compound, symmetry, system, method, result
monoclinic SbXe2F9, #9, Mössbauer signal from 121Sb nuclei, r2SCAN+rVV10, isomer shift against InSb (Sb) 9.94 mm/s; quadrupole coupling (Sb) 0.77 mm/s; field gradient Vzz (Sb) -1.75 ×10²¹ V/m²; field gradient's asymmetry (Sb) 0.73
monoclinic Ba6Sb2PS, #14, Mössbauer signal from 121Sb nuclei, r2SCAN+rVV10, isomer shift against InSb (Sb) 0.95 mm/s; quadrupole coupling (Sb) 2.38 mm/s; field gradient Vzz (Sb) -5.44 ×10²¹ V/m²; field gradient's asymmetry (Sb) 0.69
Nb12Sn3Sb, Pmmm, 121Sb Mössbauer spectrum, r²SCAN, isomer shift against InSb (Sb) 3.25 mm/s; quadrupole coupling (Sb) -0.01 mm/s
hexagonal Zr5CuSb3 (zirconium copper antimonide), #193, Mössbauer signal from 121Sb nuclei, r²SCAN, isomer shift against InSb (Sb) 1.97 mm/s; quadrupole coupling (Sb) -2.47 mm/s; field gradient Vzz (Sb) 5.62 ×10²¹ V/m²; field gradient's asymmetry (Sb) 0.86
Pd8InSb2, Cm, 121Sb Mössbauer spectrum, r²SCAN, isomer shift against InSb (Sb) 1.98 mm/s; quadrupole coupling (Sb) 2.73 mm/s; field gradient Vzz (Sb) -6.23 ×10²¹ V/m²; field gradient's asymmetry (Sb) 0.49
hexagonal Hf4C2SbS, #187, Mössbauer signal from 121Sb nuclei, r²SCAN, isomer shift against InSb (Sb) 0.55 mm/s; quadrupole coupling (Sb) 6.45 mm/s; field gradient Vzz (Sb) -14.7 ×10²¹ V/m²; field gradient's asymmetry (Sb) 0.00
InSb2Te, C2/m, 121Sb Mössbauer spectrum, r2SCAN+rVV10, isomer shift against InSb (Sb) -2.27 mm/s; quadrupole coupling (Sb) 2.19 mm/s; field gradient Vzz (Sb) -5.01 ×10²¹ V/m²; field gradient's asymmetry (Sb) 0.96
monoclinic AgSrSbS3, #11, Mössbauer signal from 121Sb nuclei, r²SCAN, isomer shift against InSb (Sb) -8.39 mm/s; quadrupole coupling (Sb) 5.29 mm/s; field gradient Vzz (Sb) -12.1 ×10²¹ V/m²; field gradient's asymmetry (Sb) 0.03
LaPdSb, P63/mmc, 121Sb Mössbauer spectrum, r2SCAN+rVV10, isomer shift against InSb (Sb) 1.95 mm/s; quadrupole coupling (Sb) 4.26 mm/s; field gradient Vzz (Sb) -9.71 ×10²¹ V/m²; field gradient's asymmetry (Sb) 0.00
tetragonal RhLaSbO, #129, Mössbauer signal from 121Sb nuclei, r²SCAN, isomer shift against InSb (Sb) 1.13 mm/s; quadrupole coupling (Sb) 2.88 mm/s; field gradient Vzz (Sb) -6.56 ×10²¹ V/m²; field gradient's asymmetry (Sb) 0.00
monoclinic Tl2SbI5, #12, Mössbauer signal from 121Sb nuclei, r2SCAN+rVV10, isomer shift against InSb (Sb) -7.59 mm/s; quadrupole coupling (Sb) -2.31 mm/s; field gradient Vzz (Sb) 5.27 ×10²¹ V/m²; field gradient's asymmetry (Sb) 0.11
V6InSb, Pm-3, 121Sb Mössbauer spectrum, r²SCAN, isomer shift against InSb (Sb) 3.16 mm/s; quadrupole coupling (Sb) -1.39 mm/s; field gradient Vzz (Sb) 3.17 ×10²¹ V/m²; field gradient's asymmetry (Sb) 0.00